{"compound": "half-Heusler ScNiBi", "method": "r²SCAN", "unit cell volume (12 atoms) [Å³]": 239.5}
{"compound": "InAlB2P4", "space_group": "Pmm2", "method": "DFT-LDA", "unit cell volume [Å³]": 129.9, "number of formula units Z": 1}
{"compound": "HgSO4", "space_group": "Pmn2_1", "method": "r²SCAN", "unit cell volume [Å³]": 154.2, "number of atoms in the cell": 12}
{"compound": "TaNb3C2", "space_group": "Pmn2_1", "method": "r2SCAN+rVV10", "unit cell volume [Å³]": 166.9, "number of formula units Z": 2}
{"compound": "MgGa2TeSe6", "space_group": "C2/c", "method": "r2SCAN+rVV10", "unit cell volume (40 atoms) [Å³]": 995.6}
{"compound": "Al2InGa3Sb6", "space_group": "C2", "method": "GGA-PBEsol", "unit cell volume [Å³]": 563.4, "number of atoms in the cell": 24}
{"compound": "LiH3N3C3S3Cl", "space_group": "R3m", "method": "GGA-PBEsol", "unit cell volume (hexagonal axes) [Å³]": 677.8, "number of atoms in the cell": 42}
{"compound": "Ti6GeSb", "space_group": "Pm-3", "method": "OFR2", "unit cell volume [Å³]": 132.3, "number of formula units Z": 1, "volume per atom [Å³]": 16.54}
{"compound": "InAl4Se7", "space_group": "Pmn21", "method": "r2SCAN+rVV10", "unit cell volume (24 atoms) [Å³]": 650.9}
{"compound": "IrCo2Cu2Al5", "space_group": "C2/m", "method": "GGA-PBEsol", "unit cell volume (20 atoms) [Å³]": 267.5}
{"compound": "Ag2CdSiTe2Se2", "space_group": "P1", "method": "r2SCAN+rVV10", "unit cell volume (Z = 1) [Å³]": 223.2, "volume per atom [Å³]": 27.90}
{"compound": "Al3N2As", "space_group": "P6_3mc", "method": "DFT-LDA", "unit cell volume (Z = 2) [Å³]": 162.4, "volume per atom [Å³]": 13.53}
{"compound": "HfNbV2S8", "space_group": "P2/m", "method": "DFT-LDA", "unit cell volume (Z = 1) [Å³]": 209.0}
{"compound": "BaSrGa2Si2", "space_group": "P4mm", "method": "r2SCAN+SOC", "unit cell volume [Å³]": 158.8, "number of formula units Z": 1}
{"compound": "KBaTa2S6", "space_group": "P-3m1", "method": "r²SCAN", "unit cell volume [Å³]": 487.0, "number of formula units Z": 2, "volume per atom [Å³]": 24.35}
{"compound": "Cs2NaLaAs2", "space_group": "P4_2/nmc", "method": "r²SCAN", "unit cell volume [Å³]": 443.8, "number of atoms in the cell": 12}
{"compound": "Cu4In3AlO8", "space_group": "P2/m", "method": "GGA-PBEsol", "unit cell volume [Å³]": 203.5, "number of formula units Z": 1, "volume per atom [Å³]": 12.72}
{"compound": "Ti3CO2", "space_group": "C2/m", "method": "GGA-PBE", "unit cell volume (Z = 4) [Å³]": 241.7, "volume per atom [Å³]": 10.07}
{"compound": "TiS2", "space_group": "Ibam", "method": "r2SCAN+rVV10", "unit cell volume (Z = 4) [Å³]": 325.4}
{"compound": "LaNbF7", "space_group": "P2_1/c", "method": "r2SCAN+rVV10", "unit cell volume (Z = 4) [Å³]": 478.1, "volume per atom [Å³]": 13.28}
{"compound": "WBe2", "space_group": "Fd-3m", "method": "r²SCAN", "unit cell volume [Å³]": 249.1, "number of formula units Z": 8}
{"compound": "Zr2TiO3", "space_group": "P-62m", "method": "r2SCAN+U", "unit cell volume (Z = 1) [Å³]": 73.14}
{"compound": "C8H18Cl6N10P6", "space_group": "P-1", "method": "r2SCAN+rVV10", "unit cell volume [Å³]": 551.5, "number of atoms in the cell": 48}
{"compound": "Ni7Pd", "space_group": "Fm-3m", "method": "MACE-MPA-0 (machine-learned potential)", "unit cell volume (Z = 4) [Å³]": 370.0}